Computed values

r²SCAN+U predicts that Mn2O6SbV (#14) has a hole mass (along b) of 7.3 m_e, a hole mass (at 18° from the normal to the bc plane) of 21 m_e and a hole mass (at 18° from c) of 27 m_e.

DFT (r2SCAN) gives NiRh2Zn3 (#164) (remark: metallic, and in good metals electrons carry most of the heat) an electronic thermal conductivity by Wiedemann Franz at 300 K of 140 W/(m K), a bulk over shear modulus of 2.52, a longitudinal sound speed of 5.36 km/s, a transverse sound speed of 2.73 km/s, a mean sound speed of 3.06 km/s, a Debye temperature of 389 K and a minimum lattice thermal conductivity of 1.1 W/(m K).

hybrid DFT (HSE06) gives the (001) surface of Ba3Sc2O6 (I4/mmm) (ending in O over Ba, from the bulk band edges) a surface electron affinity of 1.3 eV.

hybrid DFT (HSE06) gives CsK2S4Sb (#121) a theoretical band gap of 3.6 eV.

r²SCAN+rVV10 predicts that Al2GaI8K (#147) has a field gradient Vzz (K) of 0.046 ×10²¹ V/m², a field gradient's asymmetry (K) of 0.00, a quadrupole coupling size (K) of 0.068 MHz, a highest NQR line (K) of 0.034 MHz, a field gradient Vzz (Ga) of -0.52 ×10²¹ V/m² and a field gradient's asymmetry (Ga) of 0.00.

DFT (r2SCAN) predicts that As4LaMn6 (#187) has a plasma frequency of 1.84 eV, a rms Fermi velocity of 2.46 ×10⁵ m/s, a resistivity times mean free path of 37.6 ×10⁻¹⁶ Ω m², a lowest plasma frequency of 1.47 eV, a highest plasma frequency of 2.42 eV and a resistivity times mean free path along best axis of 22.5 ×10⁻¹⁶ Ω m².

G0W0@r²SCAN (with r²SCAN's spin-orbit coupling added) gives Ba3O19V6 (#1) a theoretical least direct gap by G0W0 with spin-orbit coupling of 4.06 eV and a theoretical excess of the least direct gap over the band gap by G0W0 with spin-orbit coupling of 0.00 eV.

DFT (r2SCAN) predicts that the (101) surface of Hg2Rb (#74) (outermost layer 2 Hg, subsurface Rb) has a surface energy of 0.3 J/m2.

PET-OMAD-S (machine-learned potential) gives BaKMo6Se6 (#174) a shear modulus (Hill average) of 29.13 GPa, a Young's modulus (Hill average) of 71.62 GPa, an elastic constant C11 of 61.77 GPa, an elastic constant C12 of 21.58 GPa, an elastic constant C13 of 16.16 GPa and an elastic constant C33 of 213.5 GPa.

DFT (r2SCAN) gives BiCu2O4 (#70) an energy above hull of 107 meV/atom, a cohesive energy of 3.89 eV/atom, a density of 7.61 g/cm³ and a formation energy with spin-orbit coupling of -0.760 eV/atom.

hybrid DFT (HSE06) gives a cation–anion Schottky pair in rocksalt lithium iodide a formation energy (far apart and fully charged) of 0.83 eV.

G0W0@r²SCAN, before the exciton predicts that zinc-blende ZnS (F-43m) has a theoretical band gap by G0W0, before the exciton of 3.74 eV.